DFT results

compound, space group, method, result
Ir3Rh5, P4/mmm, r2SCAN meta-GGA, cell volume 111.7 Å³; number of atoms in the cell 8; volume per atom 13.97 Å³
Ta2AlC MAX phase, P6_3/mmc, MACE-MPA-0 (machine-learned potential), unit cell volume 115.0 Å³; number of formula units Z 2; volume per atom 14.38 Å³
CoPdS2, C2, r2SCAN meta-GGA, unit cell volume (40 atoms) 723.2 Å³
Cr4NiAs5, C2, r2SCAN meta-GGA, unit-cell volume (Z = 4) 648.0 Å³; volume per atom 16.20 Å³
TaNbCr2Al2C2, P3m1, SevenNet-l3i5 (machine-learned potential), unit cell volume 105.4 Å³; number of formula units Z 1
CaCu2GaGe, I4mm, PET-OMat-S (machine-learned potential), cell volume 179.3 Å³; number of atoms in the cell 10
KGaTe2, I4/mcm, r2SCAN meta-GGA, conventional cell volume (16 atoms) 521.6 Å³
CaAl2SeTe3, P1, DFT-LDA, unit cell volume (7 atoms) 208.0 Å³; volume per atom 29.71 Å³